Task: estimate the r²SCAN result for LiNbO3-type MgTiO3 (R3c).
Answer: sum of the elastic compliance constants s11 and s12 at 0 K 2.59 1/TPa, elastic compliance S13 at 0 K -0.87 1/TPa and elastic compliance S33 at 0 K 4.26 1/TPa

Q: What does r²SCAN give for dicalcium stannate (Ca2SnO4) (Pbam)?
A: The elastic compliance S11 at 0 K is 4.77 1/TPa, the elastic compliance S22 at 0 K is 7.69 1/TPa, the elastic compliance S33 at 0 K is 4.68 1/TPa, the elastic compliance S12 at 0 K is -2.16 1/TPa, the elastic compliance S13 at 0 K is -0.30 1/TPa and the elastic compliance S23 at 0 K is -2.20 1/TPa.